Computed values

yttrium tin telluride (Y₁₀Sn₃Te₃) [P6̄2m] by r2SCAN -> plasma frequency 2.16 eV, rms Fermi velocity 3.01 ×10⁵ m/s, resistivity times mean free path 36.9 ×10⁻¹⁶ Ω m², lowest plasma frequency 1.86 eV, highest plasma frequency 2.67 eV, resistivity times mean free path along best axis 27.6 ×10⁻¹⁶ Ω m²
Mn-Al compound MnAl₃ [I4/mmm] by r2SCAN -> plasma frequency 4.00 eV, rms Fermi velocity 4.77 ×10⁵ m/s, resistivity times mean free path 15.6 ×10⁻¹⁶ Ω m², lowest plasma frequency 3.36 eV, highest plasma frequency 4.28 eV, resistivity times mean free path along best axis 13.9 ×10⁻¹⁶ Ω m²
Y₅P₄Te [Immm] by r2SCAN -> plasma frequency 3.20 eV, rms Fermi velocity 7.17 ×10⁵ m/s, resistivity times mean free path 35.6 ×10⁻¹⁶ Ω m², lowest plasma frequency 2.51 eV, highest plasma frequency 3.61 eV, resistivity times mean free path along best axis 28.8 ×10⁻¹⁶ Ω m²
TlNiIO₆ [P312] by r2SCAN -> plasma frequency 0.67 eV, rms Fermi velocity 1.74 ×10⁵ m/s, resistivity times mean free path 309 ×10⁻¹⁶ Ω m², lowest plasma frequency 0.65 eV, highest plasma frequency 0.69 eV, resistivity times mean free path along best axis 303 ×10⁻¹⁶ Ω m²
NaSr3PtO6 [R-3c] by r2SCAN -> plasma frequency 1.03 eV, rms Fermi velocity 1.20 ×10⁵ m/s, resistivity times mean free path 59.7 ×10⁻¹⁶ Ω m², lowest plasma frequency 1.03 eV, highest plasma frequency 1.04 eV, resistivity times mean free path along best axis 56.7 ×10⁻¹⁶ Ω m²
iron cobalt silicide (Fe₅Co₆Si) [Immm] by r2SCAN -> plasma frequency 5.30 eV, rms Fermi velocity 6.49 ×10⁵ m/s, resistivity times mean free path 13.5 ×10⁻¹⁶ Ω m², lowest plasma frequency 4.80 eV, highest plasma frequency 5.64 eV, resistivity times mean free path along best axis 12.1 ×10⁻¹⁶ Ω m²
PdSiTe₄ [Cmc2₁] by r2SCAN+rVV10 -> plasma frequency 1.47 eV, rms Fermi velocity 2.79 ×10⁵ m/s, resistivity times mean free path 72.4 ×10⁻¹⁶ Ω m², lowest plasma frequency 1.18 eV, highest plasma frequency 1.85 eV, resistivity times mean free path along best axis 52.5 ×10⁻¹⁶ Ω m²
yttrium rhodium telluride (Y₅Rh₂Te₂) [Cmce] by r2SCAN+rVV10 -> plasma frequency 1.48 eV, rms Fermi velocity 2.22 ×10⁵ m/s, resistivity times mean free path 55.7 ×10⁻¹⁶ Ω m², lowest plasma frequency 1.02 eV, highest plasma frequency 1.71 eV, resistivity times mean free path along best axis 44.6 ×10⁻¹⁶ Ω m²
Zr-Ti-Cu-Ga compound ZrTiCuGa [F4̄3m] by r2SCAN -> plasma frequency 1.59 eV, rms Fermi velocity 2.03 ×10⁵ m/s, resistivity times mean free path 43.7 ×10⁻¹⁶ Ω m²
La-In-Ga compound LaInGa [P3m1] by r2SCAN -> plasma frequency 3.50 eV, rms Fermi velocity 5.09 ×10⁵ m/s, resistivity times mean free path 21.1 ×10⁻¹⁶ Ω m², lowest plasma frequency 3.39 eV, highest plasma frequency 3.55 eV, resistivity times mean free path along best axis 20.4 ×10⁻¹⁶ Ω m²
vanadium platinum arsenide (V₆PtAs) [Pm3̄] by r2SCAN -> plasma frequency 1.56 eV, rms Fermi velocity 1.10 ×10⁵ m/s, resistivity times mean free path 25.5 ×10⁻¹⁶ Ω m²
lanthanum palladium phosphide (LaPd₆P₄) [P6̄m2] by r2SCAN -> plasma frequency 3.15 eV, rms Fermi velocity 3.94 ×10⁵ m/s, resistivity times mean free path 20.8 ×10⁻¹⁶ Ω m², lowest plasma frequency 2.74 eV, highest plasma frequency 3.84 eV, resistivity times mean free path along best axis 14.7 ×10⁻¹⁶ Ω m²
Sc-Pd-Pt-Al compound ScPdPtAl [F4̄3m] by r2SCAN -> plasma frequency 6.01 eV, rms Fermi velocity 7.08 ×10⁵ m/s, resistivity times mean free path 9.81 ×10⁻¹⁶ Ω m²
TiW3 [P4/mmm] by r2SCAN -> plasma frequency 7.12 eV, rms Fermi velocity 6.03 ×10⁵ m/s, resistivity times mean free path 6.46 ×10⁻¹⁶ Ω m², lowest plasma frequency 7.10 eV, highest plasma frequency 7.16 eV, resistivity times mean free path along best axis 6.31 ×10⁻¹⁶ Ω m²
Ni-Sn compound Ni₅Sn₇ [I4mm] by r2SCAN -> plasma frequency 3.68 eV, rms Fermi velocity 5.16 ×10⁵ m/s, resistivity times mean free path 20.3 ×10⁻¹⁶ Ω m², lowest plasma frequency 3.50 eV, highest plasma frequency 4.02 eV, resistivity times mean free path along best axis 17.5 ×10⁻¹⁶ Ω m²
LaPdAl6 [P4/mmm] by r2SCAN -> plasma frequency 4.20 eV, rms Fermi velocity 7.54 ×10⁵ m/s, resistivity times mean free path 22.6 ×10⁻¹⁶ Ω m², lowest plasma frequency 3.47 eV, highest plasma frequency 4.52 eV, resistivity times mean free path along best axis 20.6 ×10⁻¹⁶ Ω m²